Crystal & Space group & Method & RPBE molecular adsorption energy of O$_2$ [eV] \\
\hline
Ag2 Cs2 Pd1 Te3 (001) surface & P2$_1$/m & RPBE & -0.37 \\